[HSE06 (on a learned potential's structures, which DFT didn't relax again where its forces were small, with any size correction from that potential's own relaxations, and in HSE06's lattice)] Ga2AlN3 (Cmc21), ion: Cu, by: interstitial, directions: 1: HSE06 migration barrier of interstitial Cu along the lowest-energy path = 0.681 eV